DFT results

cubic Lu₂Si₂O₇ (Fd-3m) by DFT-r2SCAN (remark: without LO-TO splitting) → highest zone-center phonon 808 cm⁻¹
LiTl2Np3O12 (R-3m) by DFT-r2SCAN → field gradient Vzz (Li) 0.029 ×10²¹ V/m², field gradient's asymmetry (Li) 0.00, quadrupole coupling size (Li) 0.028 MHz, highest NQR line (Li) 0.014 MHz, field gradient Vzz (Tl) 2.66 ×10²¹ V/m², field gradient's asymmetry (Tl) 0.00
C15 TaCo2 (Fd-3m) by DFT-r2SCAN → reflectance (450 nm) 57 %, reflectance (550 nm) 60 %, reflectance (633 nm) 61 %, reflectance (650 nm) 61 %
tetragonal intermetallic Sr₂Zn₃Ga₄Sn (P-4m2) by DFT-r2SCAN → states at the Fermi level per eV per atom of its element (Sr 4d) 0.30, states at the Fermi level per eV per atom of its element (Zn 3d) 0.011, states at the Fermi level per eV per atom of its element (Ga 4s) 0.040, states at the Fermi level per eV per atom of its element (Ga 4p) 0.34, states at the Fermi level per eV per atom of its element (Sn 5s) 0.040, states at the Fermi level per eV per atom of its element (Sn 5p) 0.16
Ti2SnO6 (P-31m), Sb on Sn's site by r²SCAN with HSE06 band edges → emission width at 300 K (hole capture at charge -1) 0.57 eV
orthorhombic Hf₃GeP₂ (Immm) by DFT-r2SCAN → reflectance (450 nm) 46 %, reflectance (550 nm) 43 %, reflectance (633 nm) 40 %, reflectance (650 nm) 40 %
GeV3O9 (Cc) by DFT-HSE06 → theoretical least direct gap 1.98 eV
orthorhombic ordered Ta₀.₅Nb₀.₅N (Cmc2₁) by WC → theoretical band gap 0.0 eV
rhombohedral intermetallic Pd₃Al₂Sn₃ (R-3m) by DFT-PBEsol → density 8.329 g/cm³, mean distance to the nearest neighbour 2.779 Å, lattice constant a 6.335 Å, lattice constant c 12.55 Å, mean distance from the Al site to its 6 nearest neighbours 2.779 Å
tetragonal PrOI (P4/nmm), electrons in the conduction band by DFT-HSE06 → Seebeck coefficient at 900 K (doping 1e+18 per cm³) -787 μV/K, Seebeck coefficient at 900 K (doping 1e+19 per cm³) -588 μV/K, Seebeck coefficient at 900 K (doping 1e+20 per cm³) -390 μV/K, Seebeck coefficient at 900 K (doping 1e+21 per cm³) -193 μV/K
cubic francium sodium mercury fluoride Fr₂NaHgF₆ (Fm-3m) by DFT-r2SCAN → wavelength (dip in reflectance) 390 nm, reflectance (dip in reflectance) 0.0 %
tetragonal intermetallic Mg₄ZnGa₃ (P4/mmm) by DFT-r2SCAN → absorption of a small sphere in water (400 to 700 nm) 11 μm²/μm³, absorption of a small sphere in water (700 to 1350 nm) 0.58 μm²/μm³